DFT results

monoclinic Al2InSb3 (Cc, no. 9), Sb-on-In antisite (Sb_{In}) by HSE06 hybrid DFT (remark: further charges may be stable) => E(2+/+) - E_VBM 0.47 eV, E_CBM - E(2+/+) 1.15 eV, E(+/0) - E_VBM 0.82 eV, E_CBM - E(+/0) 0.80 eV
MgO (Fm-3m), Li on Mg's site by DD-RSH-CAM (remark: further charges may be stable) => E(0/-) - E_VBM 1.91 eV, E_CBM - E(0/-) 6.66 eV; vs measured: MgO (Fm-3m): defect level above the valence band 0.69 eV (single crystal, for Li, acceptor, Li on Mg site, thermal activation energy, thermally stimulated depolarisation), defect level above the valence band 0.6 eV (for Li, acceptor on Mg site, hole release energy)
tetragonal SnBeAg2Se4 (I-4, no. 82), N substituting for Se (N_{Se}) by r2SCAN+rVV10 with HSE06 band edges => E(0/-) - E_VBM 0.06 eV, E_CBM - E(0/-) 1.37 eV
spinel MgY2S4, Y-on-Mg antisite (Y_{Mg}) by HSE06 hybrid DFT (remark: further charges may be stable) => E(+/0) - E_VBM 2.74 eV, E_CBM - E(+/0) 0.04 eV